DFT (r2SCAN) gives tetragonal NpPtGa₅ (space group P4/mmm) a conventional cell volume (Z = 1) of 129.0 Å³ and a volume per atom of 18.43 Å³.
DFT (PBEsol) gives kesterite Ag₂CdSnSe₄ a unit cell volume of 434.7 Å³ and a number of formula units Z of 2.
DFT (r2SCAN) predicts that trigonal BiTiRuO₆ (space group P312) has a unit cell volume of 113.7 Å³ and a number of atoms in the cell of 9.
PET-MAD-S 1.6 (machine-learned potential) gives monoclinic GeSi₃O₈ (space group C2/m) a unit cell volume of 195.8 Å³ and a number of formula units Z of 2.
r2SCAN+U predicts that rhombohedral ZnTi₂(PO₄)₃ (space group R3̄c) has a volume of the conventional unit cell (hexagonal axes, 108 atoms) of 1315 Å³ and a volume per atom of 12.18 Å³.
PBE+D3(BJ) gives tetragonal Al₂NP (space group P4̄m2) a unit-cell volume of 58.69 Å³, a number of atoms in the cell of 4 and a volume per atom of 14.67 Å³.
AM05 predicts that vacancy-ordered double perovskite Rb2TeCl6 (space group Fm-3m) has a conventional cell volume of 1162 Å³, a number of atoms in the cell of 36 and a volume per atom of 32.28 Å³.
DFT (r2SCAN) gives orthorhombic Sn₂ZrTiO₆ (space group Pmm2) a conventional cell volume of 137.9 Å³ and a number of formula units Z of 1.
DFT (PBEsol) gives rhombohedral Ga₆BAs₇ (space group R3m) a cell volume (hexagonal axes) of 899.0 Å³ and a number of formula units Z of 3.
DFT (PBEsol) predicts that monoclinic InAl₃As₄ (space group Cm) has a unit-cell volume of 384.7 Å³ and a number of formula units Z of 2.
optB88-vdW predicts that monoclinic CuInBr₄ (space group C2/m) has a volume of the conventional unit cell (Z = 2) of 334.1 Å³.
MACE-MPA-0 (machine-learned potential) predicts that B2 RhMn (remark: not the ground state) has a unit cell volume (2 atoms) of 28.30 Å³.
DFT (r2SCAN) gives trigonal Ca₂SBr₂ (space group P3̄m1) a unit cell volume (Z = 1) of 146.4 Å³.
DFT (r2SCAN) predicts that Na4Al2TaNbO10 (space group P21) has a unit cell volume (36 atoms) of 432.4 Å³.
r2SCAN+rVV10 predicts that tetragonal HgZrTeO₆ (space group P4₂nm) has a conventional cell volume (18 atoms) of 233.3 Å³.
DFT (r2SCAN) predicts that rhombohedral PbGe₂Si₃N₈ (space group R3̄m) has a volume of the unit cell (hexagonal axes, Z = 3) of 417.1 Å³ and a volume per atom of 9.931 Å³.
DFT-LDA gives ZrNi4Zn (space group F-43m) a cell volume V (24 atoms) of 288.9 Å³.
r2SCAN+rVV10 predicts that Ti2O3(HF)(OH)F·2H2O (space group P-1) has a unit cell volume of 294.7 Å³ and a number of atoms in the cell of 32.
PET-OMat-S+D3(BJ) (machine-learned potential) gives monoclinic Hf₂SnSSe₅ (space group Cm) a volume of the unit cell (18 atoms) of 442.3 Å³.
CHGNet 0.3.0 (machine-learned potential) predicts that rhombohedral Cs₂CdSeSO₆ (space group R3m) has a conventional cell volume (hexagonal axes, 33 atoms) of 626.6 Å³.
DFT (r2SCAN) predicts that tetragonal Cu₂GaBSe₄ (space group I4̄) has a cell volume (16 atoms) of 309.0 Å³.
SOGGA11 predicts that tetragonal Ge₂C (space group I4̄m2) has a cell volume of 179.0 Å³ and a number of atoms in the cell of 12.
DFT (PBEsol) gives A15 W3Si (space group Pm-3n) a cell volume V (Z = 2) of 117.6 Å³ and a volume per atom of 14.70 Å³.
DFT (PBEsol) gives tetragonal UPS (space group P4/nmm) a unit cell volume (6 atoms) of 106.9 Å³ and a volume per atom of 17.82 Å³.
DFT (PBE) gives defect chalcopyrite CdIn₂Te₄ (space group I4̄) a unit cell volume (14 atoms) of 515.8 Å³.
DFT (r2SCAN) predicts that orthorhombic Au₁₄GaGe (space group Amm2) has a unit-cell volume of 559.7 Å³ and a number of atoms in the cell of 32.
DFT (PBE) gives tetragonal Sc₄GaN₅ (space group I4/mmm) a cell volume V of 225.1 Å³, a number of formula units Z of 2 and a volume per atom of 11.26 Å³.
r2SCAN+rVV10 predicts that Al2TeO6 (space group P42/mnm) has a volume of the conventional unit cell (18 atoms) of 172.1 Å³ and a volume per atom of 9.560 Å³.
RPBE gives wurtzite CdTe (space group P6₃mc) a unit cell volume of 150.2 Å³, a number of atoms in the cell of 4 and a volume per atom of 37.56 Å³.
r2SCAN+U+rVV10 predicts that tetragonal CrVO₅ (space group P4/n) has a cell volume of 163.4 Å³, a number of formula units Z of 2 and a volume per atom of 11.67 Å³.
r2SCAN+rVV10 gives orthorhombic TlCu₂F₇ (space group Imma) a unit-cell volume (Z = 4) of 514.4 Å³.
rev-vdW-DF2 gives half-Heusler MnNiSb (space group F4̄3m) a unit-cell volume (Z = 4) of 202.8 Å³ and a volume per atom of 16.90 Å³.